Computed values

Task: estimate the DFT-r2SCAN result for O12RuY6 (space group No. 148).
Answer: unit-cell volume (hexagonal axes) 765.5 Å³ and number of atoms in the cell 57

Q: What does DFT-PBE give for AlGa5P6 (space group No. 156)?
A: The unit-cell volume is 250.2 Å³ and the number of formula units Z is 1.

Q: What does PET-OMat-S (machine-learned potential) give for GeSSe3Sn (space group No. 1)?
A: The unit-cell volume is 187.4 Å³ and the number of formula units Z is 1.

Q: What does r²SCAN+rVV10 give for AlBN2 (space group No. 35)?
A: The unit-cell volume (8 atoms) is 93.01 Å³ and the volume per atom is 11.63 Å³.

Q: What does DFT-PBEsol give for C3TaTiV (space group No. 156)?
A: The unit-cell volume is 59.40 Å³, the number of formula units Z is 1 and the volume per atom is 9.900 Å³.

Task: estimate the DFT-r2SCAN result for fluorite-type scandium dihydride (space group No. 225).
Answer: unit-cell volume (Z = 4) 108.0 Å³

Q: What does MS0 give for In6ScY (space group No. 123)?
A: The unit-cell volume is 190.5 Å³ and the number of formula units Z is 1.

Q: What does TM give for Ca6S8Sn (space group No. 225)?
A: The unit-cell volume is 1440 Å³, the number of formula units Z is 4 and the volume per atom is 23.99 Å³.

Q: What does DFT-r2SCAN give for Cu4Pd4Zn (space group No. 139)?
A: The unit-cell volume (18 atoms) is 238.0 Å³.

Task: estimate the DFT (LDA) result for Ba3P2SZn (space group No. 123).
Answer: unit-cell volume 218.5 Å³ and number of atoms in the cell 7

Q: What does DFT-r2SCAN give for niobium digermanide (NbGe2) (space group No. 70)?
A: The unit-cell volume (Z = 8) is 391.7 Å³ and the volume per atom is 16.32 Å³.

Q: What does DFT-r2SCAN give for Ca3In3PdSn2 (space group No. 189)?
A: The unit-cell volume is 227.9 Å³ and the number of formula units Z is 1.